[r2SCAN+rVV10] O9Te4 [R-3]: fully quasi-harmonic mean linear thermal expansivity at T = 300 K computed with r2SCAN = 9.5 ppm/°C, percentage of the positive CTE contribution offset by negative-Grüneisen modes at 300 K (r2SCAN) = 0.00 %
[r²SCAN] Mg5AuZn2 [I4/mcm]: mean atomic volume = 19.0 Å³ per atom
[LDA+U] N4Sc3Ti [Cmmm]: mean density of states in a window of roughly ±0.4 eV centred on EF = 0.183 states/eV per atom
[r2SCAN with HSE06 band edges] AgFO3S [P21], oxygen-on-fluorine antisite defect, 2a (0.26, 0.12, 0.53) (remark: further charges may be stable): zero-phonon line energy E_ZPL for capture of an electron by the defect with charge 0 = 2.41 eV, dFC (electron capture, initial charge state 0) = 1.17 eV, average phonon energy ⟨ħω⟩ for electron trapping at a defect of charge 0 = 67 meV, classical activation energy for non-radiative electron capture by a centre of charge 0 = 0.33 eV, luminescence peak if a centre of charge 0 captures an electron radiatively = 1.25 eV, emission linewidth at 300 K for electron capture by the 0 charge state = 0.71 eV
[r2SCAN shifted to the HSE06 gap] CuMnRbS2 [I-4m2]: no(589 nm) = 2.51, refractive index along the c axis at 589 nm = 2.25
[DFT-LDA] Cs2PtH6 [Fm-3m]: mean atomic volume = 18.2 Å³ per atom
[r2SCAN with HSE06 band edges] Ge (001)–LuB2 interface (remark: this method failed its lab check): Schottky barrier to the conduction band = 0.33 eV, Schottky barrier to the valence band = 0.32 eV
[r2SCAN+rVV10] film of Ta (110) on corundum-structured In2O3 (01−12) (remark: the interface didn't stay intact; this method failed its lab check): work of separation = 3.81 J/m^2, min(W_sep, 2γ_metal) = 3.81 J/m^2, contact angle = 71 °